crystal	space group	functional	result
orthorhombic In3GeO6	Cmc21	r2SCAN	molar heat capacity at constant volume at 50 K 40 J/(mol K); molar heat capacity at constant volume at 100 K 96 J/(mol K); molar heat capacity at constant volume at 200 K 169 J/(mol K); molar heat capacity at constant volume at 298 K 203 J/(mol K); molar heat capacity at constant volume at 600 K 235 J/(mol K); molar heat capacity at constant volume at 1000 K 244 J/(mol K)
FeIrBr6	P-31c	r²SCAN+U+rVV10	S_vib(50 K) 47.2 J/(mol K); S_vib(100 K) 123.2 J/(mol K); S_vib(200 K) 237.6 J/(mol K); S_vib(298 K) 312.0 J/(mol K); S_vib(600 K) 448.0 J/(mol K); S_vib(1000 K) 549.6 J/(mol K)